Computed values

- Rb2Ca2NpO6 (#12): r2SCAN volume of the conventional unit cell 401.5 Å³, number of formula units Z 2
- CaYCu2Ga4 (#38): PET-MAD-S 1.6 (machine-learned potential) volume of the conventional unit cell 284.7 Å³, number of formula units Z 2, volume per atom 17.79 Å³
- ThDy (#221): PBEsol (remark: not the ground state) volume of the conventional unit cell (Z = 1) 59.24 Å³
- Sc2AlInN4 (#8): PET-OMat-S (machine-learned potential) volume of the conventional unit cell 178.5 Å³, number of formula units Z 2
- Sc5Zn4Al (#123): PET-OMat-S (machine-learned potential) volume of the conventional unit cell (Z = 1) 189.6 Å³
- InN (indium(III) nitride) (#216): r2SCAN volume of the conventional unit cell 125.0 Å³, number of atoms in the cell 8
- Ba2SO (#123): LDA volume of the conventional unit cell 105.5 Å³, number of formula units Z 1
- RuRh3 (#221): MACE-MPA-0 (machine-learned potential) volume of the conventional unit cell 56.38 Å³, number of atoms in the cell 4
- NaYW2O8 (#82): MS-B86bl volume of the conventional unit cell (24 atoms) 317.7 Å³, volume per atom 13.24 Å³
- Mn2FeF6 (P42/mnm): r2SCAN+U volume of the conventional unit cell 231.8 Å³, number of atoms in the cell 18, volume per atom 12.88 Å³
- Fe7Co (#166): SevenNet-l3i5 (machine-learned potential) volume of the conventional unit cell (hexagonal axes, Z = 3) 275.9 Å³
- RuC4O4 (ruthenium tetracarbonyl) (#72): rev-vdW-DF2 volume of the conventional unit cell 551.9 Å³, number of formula units Z 4